Simulation summary

1. TlAlSi₂O₆ (I4/mcm): r2SCAN+rVV10 volume of the unit cell (40 atoms) 650.4 Å³
2. Ca₄P₂O (I4/mmm): GGA-PBE volume of the unit cell (14 atoms) 307.4 Å³
3. Zr₂SiGeO₈ (I4̄m2): LDA volume of the unit cell 265.8 Å³, number of formula units Z 2
4. rock-salt ScN (Fm3̄m): SCAN volume of the unit cell (8 atoms) 90.64 Å³, volume per atom 11.33 Å³
5. GeSi₂P₄ (I4̄2m): r2SCAN+rVV10 volume of the unit cell 270.3 Å³, number of atoms in the cell 14
6. BaTcO3 (Pm-3m): GGA-PBEsol volume of the unit cell 63.50 Å³, number of formula units Z 1
7. LaCN2Cl (P21/m): r²SCAN volume of the unit cell 160.3 Å³, number of atoms in the cell 10
8. half-Heusler HfPtGe (F4̄3m): GGA-PBEsol volume of the unit cell (12 atoms) 227.0 Å³, volume per atom 18.91 Å³